Simulation summary

DFT (r2SCAN) predicts that Si substituting for Zn in InGaZnO4 glass (mean over sites, Fermi level at the valence band's top, against Si and hcp Zn) (remark: the same calculation in HSE06 failed its lab check; a learned potential made the glass; only 3 of 6 sites gave a value) has a formation energy (charge 0) of -2.09 eV. DFT (r2SCAN) gives C on O's site in amorphous ZrSiO4 (mean over sites, Fermi level at the valence band's top, against graphite and O2 molecules) (remark: the same calculation in HSE06 failed its lab check; a learned potential made the glass) a formation energy (charge +2) of 3.49 eV, a formation energy (charge +1) of 5.64 eV, a formation energy (charge 0) of 8.13 eV, a formation energy (charge -1) of 11.05 eV and a formation energy (charge -2) of 14.11 eV. CCSD(T) embedded in RPA+ gives a neutral F vacancy defect in rock-salt rubidium fluoride (q = 0, unpaired electrons: 1) (remark: not checked against measurements) a formation energy (against half a free F2 molecule) of 6.54 eV. DFT (r2SCAN) predicts that Cl substituting for O in Ta2O5 glass (mean over sites, Fermi level at the valence band's top, against Cl2 molecules and O2 molecules) (remark: the same calculation in HSE06 failed its lab check; a learned potential made the glass) has a formation energy (charge +1) of 0.07 eV, a formation energy (charge 0) of 3.75 eV and a formation energy (charge -1) of 7.31 eV.